Q: What does r²SCAN give for AgCNH2S2 (space group I-42d) (remark: signs depend on the cell's orientation)?
A: The lattice contribution to the linear electro-optic coefficient r41 is 3.15 pm/V and the lattice contribution to the linear electro-optic coefficient r63 is 2.79 pm/V.

Q: What does r²SCAN give for MgZnTi2O6 (space group R3) (remark: signs depend on the cell's orientation)?
A: The lattice contribution to the linear electro-optic coefficient r33 is -0.96 pm/V, the lattice contribution to the linear electro-optic coefficient r11 is -1.01 pm/V, the lattice contribution to the linear electro-optic coefficient r41 is -0.53 pm/V, the lattice contribution to the linear electro-optic coefficient r13 is 0.36 pm/V, the lattice contribution to the linear electro-optic coefficient r22 is -0.04 pm/V and the lattice contribution to the linear electro-optic coefficient r51 is 0.08 pm/V.

Task: estimate the r²SCAN result for Mg2CdO3 (space group Cc) (remark: signs depend on the cell's orientation).
Answer: lattice contribution to the linear electro-optic coefficient r33 -0.75 pm/V, lattice contribution to the linear electro-optic coefficient r11 0.91 pm/V, lattice contribution to the linear electro-optic coefficient r62 -0.80 pm/V, lattice contribution to the linear electro-optic coefficient r21 -0.77 pm/V, lattice contribution to the linear electro-optic coefficient r13 0.65 pm/V and lattice contribution to the linear electro-optic coefficient r23 0.56 pm/V

Q: What does r²SCAN give for TlZnAsO4 (space group P21) (remark: signs depend on the cell's orientation)?
A: The lattice contribution to the linear electro-optic coefficient r22 is -1.69 pm/V, the lattice contribution to the linear electro-optic coefficient r43 is 1.15 pm/V, the lattice contribution to the linear electro-optic coefficient r32 is 0.77 pm/V, the lattice contribution to the linear electro-optic coefficient r52 is -0.70 pm/V, the lattice contribution to the linear electro-optic coefficient r41 is 0.63 pm/V and the lattice contribution to the linear electro-optic coefficient r61 is 0.39 pm/V.

Task: estimate the r²SCAN result for V2O5 (space group Cc) (remark: signs depend on the cell's orientation).
Answer: lattice contribution to the linear electro-optic coefficient r33 -13.2 pm/V, lattice contribution to the linear electro-optic coefficient r11 -11.4 pm/V, lattice contribution to the linear electro-optic coefficient r42 -6.26 pm/V, lattice contribution to the linear electro-optic coefficient r62 -5.54 pm/V, lattice contribution to the linear electro-optic coefficient r51 -4.65 pm/V and lattice contribution to the linear electro-optic coefficient r31 2.52 pm/V

Task: estimate the r2SCAN and r2SCAN+rVV10 result for MoTeSe (space group R3m) (remark: signs depend on the cell's orientation).
Answer: lattice contribution to the linear electro-optic coefficient r33 -0.58 pm/V, lattice contribution to the linear electro-optic coefficient r13 -0.13 pm/V, lattice contribution to the linear electro-optic coefficient r22 0.12 pm/V and lattice contribution to the linear electro-optic coefficient r51 -0.11 pm/V

Task: estimate the r²SCAN result for KBe2(BO3)F2 (space group R32) (remark: signs depend on the cell's orientation).
Answer: lattice contribution to the linear electro-optic coefficient r11 0.07 pm/V and lattice contribution to the linear electro-optic coefficient r41 -0.13 pm/V

Task: estimate the r2SCAN and r2SCAN+rVV10 result for Mg2CdZn2Te5 (space group I-4m2) (remark: signs depend on the cell's orientation).
Answer: lattice contribution to the linear electro-optic coefficient r13 0.25 pm/V and lattice contribution to the linear electro-optic coefficient r51 0.07 pm/V

Task: estimate the r2SCAN and r2SCAN+rVV10 result for ZnBeTe2 (space group Pmc21) (remark: signs depend on the cell's orientation).
Answer: lattice contribution to the linear electro-optic coefficient r33 0.23 pm/V, lattice contribution to the linear electro-optic coefficient r23 0.16 pm/V, lattice contribution to the linear electro-optic coefficient r51 0.08 pm/V, lattice contribution to the linear electro-optic coefficient r42 -0.03 pm/V and lattice contribution to the linear electro-optic coefficient r13 -0.04 pm/V

Q: What does r²SCAN give for GaZrSbO6 (space group P42nm) (remark: signs depend on the cell's orientation)?
A: The lattice contribution to the linear electro-optic coefficient r33 is -0.67 pm/V, the lattice contribution to the linear electro-optic coefficient r13 is 0.03 pm/V and the lattice contribution to the linear electro-optic coefficient r51 is -0.06 pm/V.

Q: What does r²SCAN give for Ca4DyO(BO3)3 (space group Cm) (remark: signs depend on the cell's orientation)?
A: The lattice contribution to the linear electro-optic coefficient r62 is -0.68 pm/V, the lattice contribution to the linear electro-optic coefficient r33 is 0.76 pm/V, the lattice contribution to the linear electro-optic coefficient r21 is -0.25 pm/V, the lattice contribution to the linear electro-optic coefficient r42 is -0.53 pm/V, the lattice contribution to the linear electro-optic coefficient r31 is 0.58 pm/V and the lattice contribution to the linear electro-optic coefficient r11 is 0.66 pm/V.

Q: What does r2SCAN and r2SCAN+rVV10 give for Zn2SnSe4 (space group I-4) (remark: signs depend on the cell's orientation)?
A: The lattice contribution to the linear electro-optic coefficient r41 is 0.42 pm/V, the lattice contribution to the linear electro-optic coefficient r63 is 0.31 pm/V, the lattice contribution to the linear electro-optic coefficient r51 is 0.58 pm/V and the lattice contribution to the linear electro-optic coefficient r13 is 0.14 pm/V.

Q: What does r²SCAN give for tetragonal Na3PS4 (space group P-421c) (remark: signs depend on the cell's orientation)?
A: The lattice contribution to the linear electro-optic coefficient r63 is 0.12 pm/V and the lattice contribution to the linear electro-optic coefficient r41 is -0.42 pm/V.

Task: estimate the r²SCAN result for SbP3O9 (space group Cc) (remark: signs depend on the cell's orientation).
Answer: lattice contribution to the linear electro-optic coefficient r33 -3.27 pm/V, lattice contribution to the linear electro-optic coefficient r11 3.92 pm/V, lattice contribution to the linear electro-optic coefficient r31 2.62 pm/V, lattice contribution to the linear electro-optic coefficient r21 2.51 pm/V, lattice contribution to the linear electro-optic coefficient r53 1.14 pm/V and lattice contribution to the linear electro-optic coefficient r62 1.19 pm/V

Task: estimate the r²SCAN result for Pb3Zr2TiO9 (space group Cm) (remark: signs depend on the cell's orientation).
Answer: lattice contribution to the linear electro-optic coefficient r11 -18.1 pm/V, lattice contribution to the linear electro-optic coefficient r51 17.8 pm/V, lattice contribution to the linear electro-optic coefficient r42 12.6 pm/V, lattice contribution to the linear electro-optic coefficient r23 7.14 pm/V, lattice contribution to the linear electro-optic coefficient r33 5.83 pm/V and lattice contribution to the linear electro-optic coefficient r53 5.18 pm/V

Task: estimate the r2SCAN and r2SCAN+rVV10 result for BaSrMgSbAs (space group Cmc21) (remark: signs depend on the cell's orientation).
Answer: lattice contribution to the linear electro-optic coefficient r33 -2.40 pm/V, lattice contribution to the linear electro-optic coefficient r23 0.89 pm/V, lattice contribution to the linear electro-optic coefficient r42 0.37 pm/V, lattice contribution to the linear electro-optic coefficient r13 -0.13 pm/V and lattice contribution to the linear electro-optic coefficient r51 -0.30 pm/V

Q: What does r²SCAN give for ZnScGaO4 (space group R3m) (remark: signs depend on the cell's orientation)?
A: The lattice contribution to the linear electro-optic coefficient r33 is 1.23 pm/V, the lattice contribution to the linear electro-optic coefficient r22 is 0.23 pm/V, the lattice contribution to the linear electro-optic coefficient r51 is -0.33 pm/V and the lattice contribution to the linear electro-optic coefficient r13 is 0.25 pm/V.